Compound; Symmetry; Theory; Remark; Result
divanadium pentasulfide (V₂S₅); I4/mmm; WC; -; "unit cell volume 399.6 Å³; number of atoms in the cell 14"
C₇Br₅N; Pc; r2SCAN+rVV10; -; "unit cell volume 523.7 Å³; number of formula units Z 2; volume per atom 20.14 Å³"
γ-magnesium silver antimonide; -; r2SCAN meta-GGA; -; cell volume (12 atoms) 295.4 Å³
manganese dioxide (MnO₂); Pnma; r2SCAN+rVV10; -; "cell volume 225.6 Å³; number of atoms in the cell 24"
indium(III) phosphate (InPO₄); P2₁/c; r2SCAN+rVV10; -; "unit cell volume 303.1 Å³; number of formula units Z 4"
C26H12Cl4GaTe14; P21/m; rVV10; -; unit-cell volume (114 atoms) 2186 Å³
calcium uranate (CaUO₄); R3̄m; MACE-MPA-0 (machine-learned potential); -; "unit cell volume (hexagonal axes) 235.6 Å³; number of atoms in the cell 18"
BiPtTe; P2₁3; r2SCAN meta-GGA; -; unit cell volume (Z = 4) 303.8 Å³
BeZnAl₂As₂Te₂; P4̄2₁m; r2SCAN meta-GGA; -; "unit cell volume (16 atoms) 387.0 Å³; volume per atom 24.19 Å³"
NaCuZrS3; Cmcm; SevenNet-0 (machine-learned potential); -; conventional cell volume (Z = 4) 478.2 Å³
V₃NbN₄; I4/mmm; HSE06 hybrid DFT; -; "unit cell volume 144.4 Å³; number of atoms in the cell 16; volume per atom 9.028 Å³"
HfNb₃C₄; Cmmm; PET-OMat-S (machine-learned potential); -; cell volume (Z = 2) 186.8 Å³
BaNb₇O₉; P4/mmm; DFT (PBE); -; "unit cell volume 222.7 Å³; number of formula units Z 1"
CoAuPb₄; I422; DFT (PBEsol); -; "conventional cell volume 280.2 Å³; number of atoms in the cell 12"
Cs₂LiGaH₄F₂; C2/m; DFT (PBEsol); -; "unit-cell volume (20 atoms) 316.8 Å³; volume per atom 15.84 Å³"
BaAlGeF; P4/nmm; DFT (PBEsol); -; cell volume (8 atoms) 171.6 Å³
GaBNP; P3m1; DFT (PBE); -; cell volume V (4 atoms) 48.40 Å³
germanium diselenide (GeSe₂); P6₃mc; DFT-LDA; doubtful: it relaxed to a cell whose proportions differ from the given one's by over 8%; "volume of the unit cell 125.5 Å³; number of atoms in the cell 6"
Li₂PdGe; F4̄3m; r2SCAN meta-GGA; -; "cell volume V (Z = 4) 218.6 Å³; volume per atom 13.66 Å³"
LuYCl6; P312; r2SCAN0; -; "unit-cell volume 253.7 Å³; number of atoms in the cell 8"
rock salt lithium bromide; Fm3̄m; DFT (PBEsol); -; "unit cell volume 158.3 Å³; number of atoms in the cell 8"
HgZnSSe; P3m1; Stillinger-Weber (force field); -; "volume of the unit cell 96.05 Å³; number of formula units Z 1"
Sn2GeSe6; C2/m; r2SCAN+D3(BJ); -; unit cell volume (18 atoms) 454.5 Å³
B11 TiAu; P4/nmm; DFT (PBEsol); -; "cell volume V 65.72 Å³; number of formula units Z 2"
Ba₃BN₃; P4/mmm; r2SCAN meta-GGA; -; volume of the conventional unit cell (7 atoms) 147.8 Å³
anti-Ruddlesden-Popper Ca₄Sb₂O; I4/mmm; PET-OMat-S (machine-learned potential); -; unit cell volume (14 atoms) 363.4 Å³
CaMgS₂; R3̄m; r2SCAN meta-GGA; -; "unit cell volume (hexagonal axes) 243.0 Å³; number of atoms in the cell 12"
C₇H₆O₃S; P2₁/c; r2SCAN+rVV10; -; "volume of the unit cell 662.3 Å³; number of atoms in the cell 68"
MgBi; P6̄m2; DFT (PBEsol); -; "unit cell volume 53.38 Å³; number of atoms in the cell 2; volume per atom 26.69 Å³"
Pt₃Cd₃Ga₂; Pmm2; PET-OMat-S (machine-learned potential); -; cell volume V (8 atoms) 144.5 Å³
Nb₂PtAl₃; R3̄m; r2SCAN meta-GGA; -; "unit cell volume (hexagonal axes) 281.7 Å³; number of atoms in the cell 18"
Na₃Hg; Fm3̄m; r2SCAN meta-GGA; -; volume of the unit cell (16 atoms) 442.6 Å³